Calculations on Ta₀.₈Si₀.₂ glass with DFT (r2SCAN) (remark: a learned potential made the glass; not converged) yield a Seebeck coefficient S at 300 K of 0.5 μV K⁻¹.
Calculations on Cu₅₈Mo₄₂ glass with DFT (r2SCAN) (remark: a learned potential made the glass; the alloy has partly unmixed; some cells are partly ordered; not converged) yield a Seebeck coefficient S at 300 K of -0.6 μV K⁻¹.